Simulation summary

With hybrid DFT (HSE06), we obtain for a (010) slab of Cd3TeSe2 in Fdd2 (outermost layer Se, subsurface Cd2Te, from the bulk band edges) a surface electron affinity χ of 4.62 eV.
Calculations on the (11-20) surface of CuCrO2 in P63/mmc (ending in CuCrO2 over CuCrO2, from the bulk band edges) with r2SCAN+U yield a surface electron affinity χ of 2.48 eV.
With hybrid DFT (HSE06), we obtain for a (100) slab of β-PtO2 (outermost layer O, subsurface Pt, from the bulk band edges) a surface electron affinity χ of 6.62 eV.
Calculations on a 2D sheet of Te2Se (two monolayers in the same orientation, tellurium above selenium) with HSE06+D3 (remark: doubtful) yield an electron affinity χ of 5.29 eV.
Calculations on a (11-20) slab of YPdAs in P63mc (film thickness 4.3 Å) with DFT (PBEsol) yield a surface electron affinity χ of 3.73 eV.
Calculations on a (110) slab of BaH2TeO2F4 in Pmn21 (outermost layer a half layer of H2F2, subsurface F, from the bulk band edges) with hybrid DFT (HSE06) yield a surface electron affinity χ of 1.15 eV.
Calculations on a (10-10) slab of hexagonal delafossite AgFeO2 (outermost layer AgO2, subsurface 2 Fe, from the bulk band edges) with hybrid DFT (HSE06) yield a surface electron affinity χ of 3.83 eV.
Calculations on the (100) surface of FeAlO(PO4) in P21/c (ending in Fe over O, from the bulk band edges) with r2SCAN+U yield a surface electron affinity χ of 2.90 eV.
With hybrid DFT (HSE06), we obtain for the (001) surface of YMoN3 in C2/c (11.5 Å film) a surface electron affinity χ of 3.87 eV.
With DFT (PBEsol), we obtain for the (100) surface of Fr2NbSeBr5 in I4mm (7.6 Å film) a surface electron affinity χ of 4.53 eV.
Calculations on a 2D sheet of NbTeSeI2 in C2/m (2-layer stack) with DFT (r2SCAN) yield a surface electron affinity χ of 3.93 eV.
With DFT (r2SCAN), we obtain for the (310) surface of Cd2BeO3 in Cmc21 (ending in O over Cd, from the bulk band edges) a surface electron affinity χ of 4.42 eV.
Calculations on a (001) slab of CsBa2Cr2F11 in I4/mmm (outermost layer Cr, subsurface 4 F, from the bulk band edges) with r2SCAN+U yield a surface electron affinity χ of 2.61 eV.
With hybrid DFT (HSE06), we obtain for a (110) slab of Y2MgMnO6 in C2/m (outermost layer a half layer of Mg, subsurface O, from the bulk band edges) a surface electron affinity χ of 1.32 eV.
Calculations on a (100) slab of Na3GaI4 in I4/mmm (film thickness 9.6 Å) with HSE12 yield a surface electron affinity χ of 2.13 eV.
Calculations on the (110) surface of Cu6SnWS8 in F-43m (ending in half a plane of Cu4S4 over Cu2SnWS4, from the bulk band edges) with DFT (r2SCAN) yield a surface electron affinity χ of 4.29 eV.